Calculations on Ba3USb3 [R3c] with DFT (PBE) yield a unit cell volume (hexagonal axes, 42 atoms) of 1590 Å³. With r2SCAN meta-GGA, we obtain for cubic Ir$_7$Cr [Fm$\bar{3}$m] a unit cell volume of 449.6 Å³ and a number of atoms in the cell of 32. With r2SCAN+D3(BJ), we obtain for monoclinic benzene (C$_6$H$_6$) [P2$_1$/c] (remark: doubtful: two programs disagree under rVV10) a unit cell volume (Z = 2) of 219.7 Å³. With r2SCAN meta-GGA, we obtain for cubic Laves phase YbFe2 [Fd-3m] a volume of the unit cell of 399.1 Å³ and a number of atoms in the cell of 24. Calculations on orthorhombic Ru$_2$TiWC$_4$ [Pmm2] with SevenNet-0 (machine-learned potential) yield a cell volume of 79.99 Å³, a number of atoms in the cell of 8 and a volume per atom of 9.998 Å³. Calculations on tetragonal K$_5$C$_2$N$_7$ [I4/mmm] with r2SCAN+rVV10 yield a volume of the unit cell (Z = 2) of 490.8 Å³. With r2SCAN meta-GGA, we obtain for tetragonal Bi$_2$ZnRh$_4$Mg [P4/mmm] a unit cell volume of 132.2 Å³ and a number of formula units Z of 1. Calculations on Fr2MnCdBrCl5 [Cm] with HSE06 hybrid DFT yield a unit-cell volume of 657.0 Å³ and a number of formula units Z of 2. With DFT (PBEsol), we obtain for La5AcIn2 [P4/mmm] a unit cell volume of 252.0 Å³ and a number of formula units Z of 1. Calculations on triclinic ordered Ag$_2$HgSnSe$_{1.5}$S$_{2.5}$ [P1] with DFT (PBEsol) yield a unit cell volume (16 atoms) of 402.4 Å³ and a volume per atom of 25.15 Å³. Calculations on tetragonal GaIn$_2$Y [P4/mmm] with r2SCAN meta-GGA yield a unit cell volume (Z = 1) of 91.28 Å³ and a volume per atom of 22.82 Å³. Calculations on triclinic ZnTl$_2$B$_2$O$_5$ [P1] with r2SCAN meta-GGA yield a cell volume of 161.5 Å³ and a number of formula units Z of 1. Calculations on monoclinic PbGe$_3$Se$_4$ [Pm] with r2SCAN+rVV10 yield a unit cell volume of 199.0 Å³ and a number of formula units Z of 1. With DFT (PBEsol), we obtain for tetragonal CuNa$_2$LiO$_2$ [I4/mmm] a cell volume of 166.5 Å³ and a number of formula units Z of 2. With MACE-MPA-0 (machine-learned potential), we obtain for Ruddlesden-Popper strontium orthotitanate [I4/mmm] a cell volume V of 196.0 Å³ and a number of atoms in the cell of 14. With PET-OMat-S+D3(BJ) (machine-learned potential), we obtain for Cd2Mg3Se5 [I-4m2] a unit cell volume (20 atoms) of 539.4 Å³. With r2SCAN+rVV10, we obtain for monoclinic CmBrCl$_2$ [Pm] a cell volume of 207.9 Å³ and a number of atoms in the cell of 8. Calculations on rhombohedral SnCdNi$_3$S$_2$ [R$\bar{3}$m] with r2SCAN meta-GGA yield a conventional cell volume (hexagonal axes) of 335.6 Å³ and a number of atoms in the cell of 21. Calculations on hexagonal YCsO$_2$ [P6$_3$/mmc] with DFT (PBEsol) yield a unit cell volume of 143.2 Å³, a number of formula units Z of 2 and a volume per atom of 17.90 Å³. With MACE-MPA-0 (machine-learned potential), we obtain for tetragonal CuCeOTe [P4/nmm] a unit cell volume of 156.5 Å³ and a number of formula units Z of 2. Calculations on tetragonal Hg$_4$SnSe$_5$ [I$\bar{4}$] with r2SCAN+SOC yield a unit cell volume (Z = 2) of 615.2 Å³. Calculations on tetragonal barium hafnium sulfide [I4/mcm] with MACE-MPA-0 (machine-learned potential) yield a volume of the unit cell of 493.9 Å³ and a number of atoms in the cell of 20. With PBE+D3, we obtain for cubic holmium mononitride [Fm$\bar{3}$m] a volume of the unit cell (8 atoms) of 113.4 Å³. With GFN1-xTB (tight binding), we obtain for tetragonal ordered In$_{0.2}$Ga$_{0.8}$As [I$\bar{4}$] a volume of the conventional unit cell (20 atoms) of 483.8 Å³ and a volume per atom of 24.19 Å³. With r2SCAN meta-GGA, we obtain for orthorhombic MgPd$_2$Pt$_2$ [Immm] a unit cell volume of 152.1 Å³ and a number of atoms in the cell of 10. Calculations on tetragonal AgW$_3$V$_5$Ti [P4/nmm] with r2SCAN meta-GGA yield a cell volume V (Z = 2) of 294.2 Å³ and a volume per atom of 14.71 Å³. With GFN1-xTB (tight binding), we obtain for orthorhombic Ga$_4$P$_3$N [Amm2] a volume of the unit cell of 324.5 Å³ and a number of formula units Z of 2. Calculations on orthorhombic Al$_3$MnGe [Pmm2] with r2SCAN meta-GGA yield a unit cell volume (Z = 4) of 331.4 Å³. With r2SCAN meta-GGA, we obtain for hexagonal Co$_6$LiGe$_6$ [P6/mmm] a conventional cell volume of 163.9 Å³ and a number of atoms in the cell of 13. With r2SCAN+rVV10, we obtain for triclinic SnSr$_4$N$_4$ [P$\bar{1}$] a unit cell volume (18 atoms) of 343.8 Å³. With PBEsol+D3(BJ), we obtain for trigonal BiSrSbO$_6$ [P312] a unit cell volume (9 atoms) of 137.7 Å³. Calculations on orthorhombic ordered Sn$_{0.125}$Si$_{0.375}$Ge$_{0.5}$ [Amm2] with PET-OMAD-S (machine-learned potential) yield a cell volume (16 atoms) of 366.4 Å³ and a volume per atom of 22.90 Å³.